Formula  Space group  Theory  Remark  Result
tetragonal Cu2CaSiS4  I-42m, #121  SevenNet-0 (machine-learned potential)  -  cell volume per atom 19.8 Å^3/atom
orthorhombic Pd6La2Si  Immm, #71  r²SCAN  elastically unstable  volumetric mass density 9.25 g cm⁻³